Calculated properties

At the r²SCAN level, CdZn4Se5 in I-4m2 shows a mean electron mass of 0.13 electron masses.